First-principles data

When a K2Se(111) (Fm-3m)/CdTe(110) (F-43m) stack is calculated with r²SCAN+rVV10 with HSE06 band edges, the valence offset (film less substrate) is 1.05 eV and the conduction offset (film less substrate) is 2.72 eV. We ran HSE06 on a CdSnP2(100) (I-42d)/InGaAs2(001) (P-4m2) [zincblende (100)] stack, coincidence cell 3 (remark: not checked against measurements) and found that its valence offset (film less substrate) is -0.38 eV and its conduction offset (film less substrate) is 0.24 eV. We ran r²SCAN+rVV10 with HSE06 band edges on P-3m1 SrZn2P2(0001) on P6322 BaAl2O4(10-10), fit 2 and found that its valence offset (film less substrate) is 2.68 eV and its conduction offset (film less substrate) is -1.51 eV. We ran r²SCAN+rVV10 with HSE06 band edges on a GaN(110) (F-43m)/Sr2Nb2O7(010) (Cmc21) stack and found that its valence offset (film less substrate) is 1.46 eV and its conduction offset (film less substrate) is 0.410 eV. We ran r²SCAN+rVV10 with HSE06 band edges on a CdP2(100) (Pna21)/ZnTe(110) (F-43m) stack and found that its valence offset (film less substrate) is 0.25 eV and its conduction offset (film less substrate) is 0.33 eV. We ran r²SCAN+rVV10 with HSE06 band edges on a HgCdTe2(100) (P-4m2) [zincblende (110)]/Si3N4(10-10) (P31c) stack and found that its valence offset (film less substrate) is 1.03 eV and its conduction offset (film less substrate) is -4.68 eV. When a ZnO(10-10) (P63mc)/SrAu2O4(100) (I41/a) stack is calculated with r²SCAN+rVV10 with HSE06 band edges, the valence offset (film less substrate) is 0.0482 eV and the conduction offset (film less substrate) is -0.559 eV. We ran r²SCAN+rVV10 with HSE06 band edges on an InGaP2(112) (P-4m2) [zincblende (110)]/SiC2N4(110) (Pn-3m) stack and found that its valence offset (film less substrate) is 1.57 eV and its conduction offset (film less substrate) is -2.21 eV. When a WS2(0001) (P63/mmc)/Al2O3(0001) (R-3c) stack is calculated with r²SCAN+rVV10 with HSE06 band edges, the valence offset (film less substrate) is 1.65 eV and the conduction offset (film less substrate) is -5.05 eV. When a CaCN2(01-12) (R-3m)/HfO2(100) (P42/nmc) stack, coincidence cell 2 is calculated with r²SCAN+rVV10 with HSE06 band edges, the valence offset (film less substrate) is 1.41 eV and the conduction offset (film less substrate) is -0.0403 eV. When a HfO2(001) (P42/nmc)/IrF3(10-14) (R-3c) stack is calculated with r²SCAN+rVV10 with HSE06 band edges, the valence offset (film less substrate) is -2.00 eV and the conduction offset (film less substrate) is 1.08 eV. When F-43m AlAs(110) on P-43m Cu3VSe4(110) is calculated with r²SCAN+rVV10 with HSE06 band edges, the valence offset (film less substrate) is -0.10 eV and the conduction offset (film less substrate) is 0.18 eV.